First-principles data

formula	space group	functional	result
YRuRhSn	F-43m	r2SCAN	lightness (L*) 71; color coordinate a* 4; CIE 1976 b* coordinate -3; C*ab 5
Y2IrNi3	R-3m	HSE06	lowest zone-center optical phonon frequency (negative if imaginary) 101.1 cm^-1